DFT results

formula, symmetry, theory, result
Y3Te2Se2, C2/m, r2SCAN+rVV10, barycentre of the filled part of the Se 4p band referenced to the Fermi energy -4.53 eV
NaNiPu2S4, Cmcm, r2SCAN, barycentre of the filled part of the S 3p band referenced to the Fermi energy -3.63 eV